Simulation summary

When BaPb₂F₆ (#71) (temperature: 300) is calculated with self-consistent phonons (a learned potential corrected by r2SCAN, on DFT's structure as the potential relaxed it when warm), the temperature above which the structure is dynamically stable by SCPH with a machine-learning potential corrected to r2SCAN is 0.0 K.
We ran PET-OMat, quasi-harmonic to first order (on a structure that the potential relaxed and DFT didn't) on ErScWO₆ (#149) and found that its α_L (directional avg., 300 K, ML potential) is 5.9 ppm/°C, its average coefficient of linear thermal expansion between 300 and 1000 K from a machine-learned interatomic potential is 7.1 ppm/°C, its Grüneisen parameter γ at 300 K (MLIP) is 1.01, its linear thermal expansion coefficient along the a axis at 300 K from a machine-learning potential is 4.3 ppm/°C, its linear thermal expansivity parallel to b at T = 300 K (machine-learned force field) is 4.3 ppm/°C and its MLIP-predicted c-axis CTE at 300 K is 9.2 ppm/°C.
We ran PET-MAD-S 1.6 (machine-learned potential) on AuIn2 (Fm-3m) (+2% biaxial strain in the (111) plane) and found that its min. optical phonon freq. at Γ (imag. as negative) is 102.3 1/cm.
We ran r2SCAN meta-GGA on LiCa₃N (#221) and found that its net magnetization is 0.0 μ_B/atom.
When RbFeN₂ (#227) (double counting: following, kelvin: 600) is calculated with PBEsol+DMFT at 600 K, the proportion of states on the magnetic ions at the poorer edge of the DMFT band gap, defined as 0 if the gap is absent or set by a broad band is 0.0 % and the mean persistent Fe moment (DMFT) is 0.2 μB.
We ran r2SCAN+rVV10 on WSCl4 (I4) and found that its net magnetization is 0.0 μ_B/atom.
When Y₂Fe₆Co₉Ni₂ (#166) is calculated with r2SCAN meta-GGA, the density ρ is 7.83 g/cm^3, the cohesive energy (E_coh) is 4.71 eV atom⁻¹ and the total density of states (TDOS) at E_F is 0.83 per eV per atom.
When wurtzite HgTe (P63mc) (on the lattice of CdTe) is calculated with DFT (PBEsol), the theoretical VBM–CBM gap is 0.0 eV. Experimentally, unstrained HgTe (F-43m) has a band gap of 0.0 eV (300 K).